K$_2$Cu$_2$GeS$_4$ in P2/c, #13, holes
functional: r2SCAN+SOC
Seebeck coefficient at 900 K (doping 1e+18 per cm³): 815 μV/K
Seebeck coefficient at 900 K (doping 1e+19 per cm³): 618 μV/K
Seebeck coefficient at 900 K (doping 1e+20 per cm³): 420 μV/K
Seebeck coefficient at 900 K (doping 1e+21 per cm³): 219 μV/K

SnGeO3 in R-3, electrons
functional: r2SCAN+SOC
Seebeck coefficient at 900 K (doping 1e+18 per cm³): -734 μV/K
Seebeck coefficient at 900 K (doping 1e+19 per cm³): -536 μV/K
Seebeck coefficient at 900 K (doping 1e+20 per cm³): -338 μV/K
Seebeck coefficient at 900 K (doping 1e+21 per cm³): -142 μV/K

Ga$_4$SnSb$_2$Se in I$\bar{4}$2m, #121, holes
functional: HSE06+SOC
Seebeck coefficient at 900 K (doping 1e+18 per cm³): 118 μV/K
Seebeck coefficient at 900 K (doping 1e+19 per cm³): 397 μV/K
Seebeck coefficient at 900 K (doping 1e+20 per cm³): 229 μV/K
Seebeck coefficient at 900 K (doping 1e+21 per cm³): 102 μV/K

Ir$_2$S$_3$ (iridium(III) sulfide) in Pbcn, #60, holes
functional: HSE06+SOC
Seebeck coefficient at 900 K (doping 1e+18 per cm³): 663 μV/K
Seebeck coefficient at 900 K (doping 1e+19 per cm³): 466 μV/K
Seebeck coefficient at 900 K (doping 1e+20 per cm³): 278 μV/K
Seebeck coefficient at 900 K (doping 1e+21 per cm³): 132 μV/K

Na$_2$P$_2$S$_6$ in P2$_1$/m, #11, electrons as charge carriers
functional: HSE06+SOC
Seebeck coefficient at 900 K (doping 1e+18 per cm³): -751 μV/K
Seebeck coefficient at 900 K (doping 1e+19 per cm³): -552 μV/K
Seebeck coefficient at 900 K (doping 1e+20 per cm³): -354 μV/K
Seebeck coefficient at 900 K (doping 1e+21 per cm³): -155 μV/K

CaSn4Se5 in Immm, electrons
functional: r2SCAN+SOC
remark: The undoped crystal's own electrons and holes change the coefficient by 10 μV/K or more up to 10¹⁸ per cm³ at 300 K, up to 10¹⁹ at 600 K and up to 10²⁰ at 900 K, and the second set's often at heavier doping and lower temperature too. Those values, of which some even have their sign reversed, hang on the gap, and on giving electrons and holes the same relaxation time. r2SCAN usually makes a gap too narrow. HSE06 gives these bands a gap of 0.23 eV
Seebeck coefficient at 900 K (doping 1e+18 per cm³): 36 μV/K
Seebeck coefficient at 900 K (doping 1e+19 per cm³): -36 μV/K
Seebeck coefficient at 900 K (doping 1e+20 per cm³): -191 μV/K
Seebeck coefficient at 900 K (doping 1e+21 per cm³): -92 μV/K

BaYCuTe$_3$ in Cmcm, #63, electrons as charge carriers
functional: HSE06+SOC
Seebeck coefficient at 900 K (doping 1e+18 per cm³): -520 μV/K
Seebeck coefficient at 900 K (doping 1e+19 per cm³): -352 μV/K
Seebeck coefficient at 900 K (doping 1e+20 per cm³): -168 μV/K

TeSe5 in C2, holes
functional: r2SCAN+SOC
remark: The undoped crystal's own electrons and holes change the coefficient by 10 μV/K or more up to 10¹⁸ per cm³ at 900 K, and the second set's often at heavier doping and lower temperature too. Those values hang on the gap, and on giving electrons and holes the same relaxation time. r2SCAN usually makes a gap too narrow. HSE06 gives these bands a gap of 1.30 eV
Seebeck coefficient at 900 K (doping 1e+18 per cm³): 456 μV/K
Seebeck coefficient at 900 K (doping 1e+19 per cm³): 513 μV/K
Seebeck coefficient at 900 K (doping 1e+20 per cm³): 320 μV/K
Seebeck coefficient at 900 K (doping 1e+21 per cm³): 125 μV/K